Calculated properties

Compound & Symmetry & Case & Theory & Remark & Result \\
\hline
C12H6N2S4 & P21/c, No. 14 & - & r2SCAN+rVV10 shifted to the HSE06 gap & - & calculated absorption edge offset above Eg 0.02 eV; lowest photon energy with direct absorption coefficient α_dir ≥ 10 μm⁻¹ 2.48 eV; direct optical absorption coefficient α at λ = 589 nm 0.00 per μm \\
BaSc4Si5O17 & P21/m, No. 11 & - & r²SCAN & - & formation energy per atom -3.41 eV atom⁻¹ \\
KSb3O4Br2 & Amm2, No. 38 & - & r²SCAN & - & energy above the hull (EAH) 54 meV atom⁻¹; cohesive energy 3.65 eV atom⁻¹; density 5.32 g/cm3; formation energy E_f calculated with spin–orbit coupling (SOC) -1.386 eV atom⁻¹ \\
BaLaBiO4 & Imma, No. 74 & - & r²SCAN & has imaginary modes & min. phonon freq. (imag. as negative) -180 cm^-1; phonon cut-off frequency ν_max 495 cm^-1 \\
La4Sb2AsP & P2/m, No. 10 & - & r2SCAN+rVV10 & - & spectral position of the reflectivity minimum 560 nm; reflectivity at the dip wavelength 31 % \\
HoAgSe2 & P212121 & - & HSE & - & electronic dielectric constant 7.25; real part of the refractive index 2.69; Δn 0.114; normal-incidence reflectance below the band gap 0.210; electronic part of the polarisability (αel) 15.8 Å³ per formula unit \\
phosphorus trifluoride (PF3) & Pnma, No. 62 & (103)-oriented surface & r2SCAN+rVV10 & - & specific surface energy 0.08 J m-2 \\
Zr3Ta & Pmmn, No. 59 & - & r²SCAN & - & incompressibility 109 GPa \\